DFT results

crystal  space group  functional  remark  electron effective mass [electron masses]
CaCuCl3  C2/c  r2SCAN+rVV10  -  0.65
Bi2Ti2O7  Ima2  r2SCAN  -  5.00
MgZnSe2  I-42d  SCAN+rVV10  -  0.17
NaLiZrF6  P312  PBEsol  doubtful  5.74